{"compound": "GaAgSiS4", "space_group": "I-4", "method": "DFT-r2SCAN", "total moment μ_tot [μB per formula unit]": 0.00}
{"compound": "Al2ZnAs4", "space_group": "P21", "method": "DFT-r2SCAN", "total moment μ_tot [μB per formula unit]": 0.00}
{"compound": "Sc5Ge3N", "space_group": "P63/mcm", "method": "DFT-r2SCAN", "total moment μ_tot [μB per formula unit]": 0.00}
{"compound": "WB2P4", "space_group": "P63mc", "method": "DFT-r2SCAN", "total moment μ_tot [μB per formula unit]": 0.00}
{"compound": "disodium chromate", "space_group": "R-3", "method": "DFT-r2SCAN", "total moment μ_tot [μB per formula unit]": 0.00}
{"compound": "PtGeS", "space_group": "Pca21", "method": "r2SCAN+rVV10", "total moment μ_tot [μB per formula unit]": 0.00}
{"compound": "niobium(IV) fluoride", "space_group": "I4/mmm", "method": "r2SCAN+rVV10", "total moment μ_tot [μB per formula unit]": 0.00}
{"compound": "LuInO3", "space_group": "P63cm", "method": "r2SCANh", "total moment μ_tot [μB per formula unit]": 0.00}
{"compound": "Sc3SiSe2", "space_group": "C2/c", "method": "DFT-r2SCAN", "total moment μ_tot [μB per formula unit]": 0.00}
{"compound": "NaLaTi2Bi2O2", "space_group": "P4/nmm", "method": "r2SCAN+rVV10", "total moment μ_tot [μB per formula unit]": 0.00}
{"compound": "Ni3Pt2Co3Fe8", "space_group": "Amm2", "method": "DFT-r2SCAN", "remark": "another spin order may be lower", "total moment μ_tot [μB per formula unit]": 30.81}
{"compound": "RhKHF6", "space_group": "P1", "method": "DFT-r2SCAN", "total moment μ_tot [μB per formula unit]": 1.00}
{"compound": "L10 PtCo", "method": "WC", "total moment μ_tot [μB per formula unit]": 2.17}
{"compound": "Ba4MnCuSi6", "space_group": "Fmm2", "method": "AM05", "remark": "not the ground state", "total moment μ_tot [μB per formula unit]": 3.66}
{"compound": "TaW", "space_group": "P4/nmm", "method": "DFT-r2SCAN", "total moment μ_tot [μB per formula unit]": 0.00}
{"compound": "Tl2Li3", "space_group": "R-3m", "method": "DFT-r2SCAN", "total moment μ_tot [μB per formula unit]": 0.00}